DFT results

Formula, Space group, Method, Result
ordered Hg0.75Zn0.25Te, Amm2, Stillinger-Weber (force field), unit cell volume 516.6 Å³; number of atoms in the cell 16; volume per atom 32.29 Å³
2H-NbSe2, -, optB86b-vdW, unit cell volume (Z = 2) 129.1 Å³
ordered Ga0.5Al0.5BAs2, P1, PET-OMat-S (machine-learned potential), unit cell volume 298.9 Å³; number of atoms in the cell 16; volume per atom 18.68 Å³
LiIn2Ge2, I41/amd, DFT-PBE, unit cell volume (Z = 4) 482.3 Å³
PtCoNi2Al4, P4mm, DFT-PBE, unit cell volume 101.2 Å³; number of formula units Z 1
PtRhTe4, P2/m, r²SCAN+rVV10, unit cell volume (Z = 1) 146.9 Å³
NiAgIr3, Cm, DFT-r2SCAN, unit cell volume (10 atoms) 141.7 Å³; volume per atom 14.17 Å³
RbMoI4, P21/m, r²SCAN+rVV10, unit cell volume (Z = 2) 521.8 Å³
Lu2Al47B98, P6/m, DFT-r2SCAN, unit cell volume 1260 Å³; number of formula units Z 1
La2RuAlO6, P4/mmm, DFT-PBEsol, unit cell volume 113.9 Å³; number of atoms in the cell 10
Sc4CuAgAl2, P4/mmm, DFT (LDA), unit cell volume (8 atoms) 145.0 Å³; volume per atom 18.12 Å³
Zr4NiSi, I422, DFT-r2SCAN, unit cell volume (12 atoms) 226.9 Å³